Crystal  Space group  System  Theory  Remark  Result
rutile TiO2  P42/mnm, tetragonal  Br_i migration, charge state +1  HSE06  -  3D migration barrier 1.00 eV
4H-SiC  -  Pt_i migration, charge state +2  HSE06  this method missed its lab check  activation energy for migration in the (0 0 1) plane 1.95 eV
zincblende ZnS  -  He_i migration, charge state 0  CCSD(T) embedded in RPA+  this method missed its lab check  3D migration barrier 0.72 eV
Ga2O3  -  Ca migration by the interstitial mechanism, β-phase, charge +2  RPA+ on r2SCAN's orbitals  this method missed its lab check  migration energy barrier in the [0 1 0] direction 0.64 eV